Within HSE06 hybrid DFT, a F–vacancy defect pair (F(O)–Va(O)) in zircon-type HfSiO4 is found to have a net spin moment (charge +3) of 0 μB, a net spin moment (charge +1) of 0 μB, a net spin moment (charge -1) of 0 μB, a net spin moment (charge -2) of 1 μB and a net spin moment (charge -3) of 0 μB.
A F–O defect pair (F(S)–O(S)) in 2H-MoS2 in P63/mmc, No. 194 was studied in HSE06 hybrid DFT, where its net spin moment (charge +1) equals 0 μB, its net spin moment (charge 0) equals 1 μB and its net spin moment (charge -1) equals 0 μB.
A S–O defect pair (S(O)–O(i)) in monoclinic Ga2O3 was studied in HSE06 hybrid DFT, where its net spin moment (charge 0) equals 0 μB and its net spin moment (charge -2) equals 0 μB.
A Si–vacancy defect pair (Si(Ge)–Va(Ge)) in rutile GeO2 was studied in HSE06 hybrid DFT (remark: Si_Ge–v_Ge(-4) may not be converged; Si_Ge–v_Ge can rearrange into a lower defect), where its net spin moment (charge -4) equals 0 μB.
Within HSE06 hybrid DFT, a N–O defect pair (N(As)–O(As)) in As1 Ga1 (remark: the host may rearrange around N_As–O_As(-1)) is found to have a net spin moment (charge -1) of 0 μB.
Within HSE06 hybrid DFT, a Ge–Y defect pair (Ge(La)–Y(La)) in A-type La2O3 is found to have a net spin moment (charge +1) of 0 μB.
C on Al's site next to Ge on Al's site in α-Al2O3 in R-3c was studied in HSE06 hybrid DFT, where its net spin moment (charge +2) equals 0 μB, its net spin moment (charge +1) equals 1 μB and its net spin moment (charge 0) equals 0 μB.
Within HSE06 hybrid DFT, a Be–Be defect pair (Be(B)–Be(B)) in B1 N1 in F-43m, No. 216 is found to have a net spin moment (charge -1) of 1 μB and a net spin moment (charge -2) of 0 μB.
Within HSE06 hybrid DFT, Be on Si's site next to interstitial F in 4H-SiC in P63mc (remark: Be_Si–F_i can rearrange into a lower defect) is found to have a net spin moment (charge 0) of 1 μB, a net spin moment (charge -1) of 0 μB and a net spin moment (charge -3) of 0 μB.
An Y–H defect pair (Y(Ca)–H(i)) in cubic CaF2 was studied in HSE06 hybrid DFT, where its net spin moment (charge 0) equals 0 μB.
Within HSE06 hybrid DFT, a Sc–Si defect pair (Sc(Hf)–Si(Hf)) in m-HfO2 (remark: some electrons of Sc_Hf–Si_Hf(-3) may be the host's own) is found to have a net spin moment (charge -3) of 0 μB.
An In–vacancy defect pair (In(Sn)–Va(O)) in alpha-SnO in P4/nmm, No. 129 was studied in HSE06 hybrid DFT, where its net spin moment (charge +1) equals 0 μB and its net spin moment (charge -1) equals 0 μB.